| formula | space group | case | method | remark | result |
|---|---|---|---|---|---|
| monoclinic hafnium(IV) oxide | - | Ba_Hf | HSE06 hybrid DFT | the host may rearrange around Ba_Hf(0) | metastable transition level above valence band (0/-1) 1.62 eV; metastable transition level below conduction band (0/-1) 4.06 eV |
| BaCuAl | Pnma, #62 | - | r2SCAN meta-GGA | - | interband ε2 (0.5 eV) 42; interband ε2 (0.75 eV) 50; interband ε2 (1 eV) 37; interband ε2 (1.25 eV) 27; interband ε2 (1.5 eV) 22; interband ε2 (2 eV) 13 |
| Sc2Zn2Sn | P4/mbm, #127 | - | r2SCAN meta-GGA | - | plasma frequency 2.91 eV; rms Fermi velocity 4.27 ×10⁵ m/s; resistivity times mean free path 28.0 ×10⁻¹⁶ Ω m²; lowest plasma frequency 2.83 eV; highest plasma frequency 3.05 eV; resistivity times mean free path along best axis 24.7 ×10⁻¹⁶ Ω m² |
| Co3Zn2Ge | C2/m | - | r2SCAN meta-GGA | - | log moment slope with log volume 3.79; hydrostatic bulk modulus 153 GPa |
| CsRbLiDyBr6 | Pmmm | - | r2SCAN meta-GGA | doubtful: it includes the strain energy of another functional's geometry | energy of mixing from Rb2LiDyBr6 and Cs2LiDyBr6 in the P4/mmm structure 0.226 meV/atom |
| Sc2FeRh5B2 | P4/mbm | - | r2SCAN meta-GGA | - | log moment slope with log volume 0.41; hydrostatic bulk modulus 213 GPa |
| SrYGa2 | P4/mmm | - | r2SCAN meta-GGA | - | unscreened plasma energy of free electrons 4.53 eV; least unscreened plasma energy over polarisations 3.53 eV; lowest plasmon 12.61 eV; plasmonic quality −ε1/ε2 at 633 nm 0.12; sunlight absorbed by an opaque piece 40 %; daylight through a 10 nm film 21 % |
| AgTaS3 | Cmcm, #63 | Ag_i, under the most favorable growth conditions for the defect | r2SCAN with HSE06 band edges | - | formation energy with Fermi level at valence band top (charge +1) 0.57 eV; formation energy with Fermi level at valence band top (charge 0) 0.93 eV |